DFT results

Compound  Theory  Remark  Result
amorphous Hf0.6Sc0.4O1.8 deposited on single-layer WSe2  r²SCAN with hybrid band edges  a learned potential made the glass; this method failed its lab check  conduction band discontinuity (Hf0.6Sc0.4O1.8 relative to WSe2) 1.854 eV; valence band discontinuity (hole barrier) 2.458 eV
LaIr5 on AlAs(001)  r²SCAN with HSE06 band edges  this method failed its lab check  n-type SBH 0.63 eV; p-type SBH 1.36 eV